Simulation summary

PBEsol + spin-orbit coupling run on SrPt4Ge12 [Im-3] finished: resistivity rise at 300 K = 0.35 % per K, resistivity at 77 K = 17 μΩ cm, resistivity of 8nm wire along best of three axes at 300 K = 120 μΩ cm, current weighted mean free path at 300 K = 2.7 nm, Drude lifetime at 300 K = 5.2 fs, electronic thermal conductivity by Wiedemann Franz at 300 K = 7.9 W/(m K)
r2SCAN run on LaNiZn [P-62m] finished: resistivity rise at 300 K = 0.34 % per K, resistivity at 77 K = 16 μΩ cm, resistivity of 8nm wire along best of three axes at 300 K = 59 μΩ cm, current weighted mean free path at 300 K = 2.4 nm, Drude lifetime at 300 K = 5.0 fs, electronic thermal conductivity by Wiedemann Franz at 300 K = 9.9 W/(m K)